[HSEsol] CaYZn2Ge2 (calcium yttrium zinc germanide) (space group P-3m1): lowest optical phonon at the zone centre (negative if imaginary) = 82.95 cm⁻¹
[WC] MgZnSe2 (magnesium zinc selenide) (space group P3m1): hole mass (harmonic mean over directions) = 0.365 m_e, shear modulus (Hill average) = 17.36 GPa, Young's modulus (Hill average) = 46.99 GPa, elastic constant C11 = 78.54 GPa, elastic constant C12 = 43.28 GPa